r2SCAN meta-GGA gives Ca4Rh3 (C2/c) a London penetration depth without defects in r2SCAN, with any correction for spin-orbit coupling of 102 nm, a coherence length without defects in r2SCAN, with any correction for spin-orbit coupling of 2144 nm, a product of λ and the phonons' mean square energy of 65.9 meV² and a logarithmic mean energy of the phonons that couple in r2SCAN, with any correction for spin-orbit coupling of 11.3 meV. r2SCAN meta-GGA gives Th3P4-type La3S4 (spin-orbit: if heavy) a London penetration depth without defects in r2SCAN, with any correction for spin-orbit coupling of 151 nm, a coherence length without defects in r2SCAN, with any correction for spin-orbit coupling of 5 nm and a spread of the superconducting gap over the Fermi surface in r2SCAN, with any correction for spin-orbit coupling of 14 %.